DFT results

NaAg2PS4 (P-42c, No. 112) / PBE+D4 / conventional cell volume: 355.6 Å³ / number of atoms in the cell: 16 / volume per atom: 22.23 Å³
LiAl(PO4)(OH) (P-1) / HSE06+D3 / conventional cell volume (Z = 2): 156.8 Å³
KVO2(OH)2 (P21, No. 4) / r2SCAN / conventional cell volume (Z = 2): 217.1 Å³
NaLiMnTe2 (P3m1) / r2SCAN / conventional cell volume: 136.1 Å³ / number of formula units Z: 1
C15 LaRh2 (Fd-3m, No. 227) / r2SCAN / conventional cell volume: 447.8 Å³ / number of atoms in the cell: 24
Ti2PdRhZn2In2 (P-4m2, No. 115) / LDA / conventional cell volume: 122.4 Å³ / number of formula units Z: 1
MgMo3SeS3 (P-1, No. 2) / r2SCAN / conventional cell volume: 300.5 Å³ / number of formula units Z: 2
Ba2CBi (C2, No. 5) / r²SCAN+rVV10 / conventional cell volume (Z = 8): 1094 Å³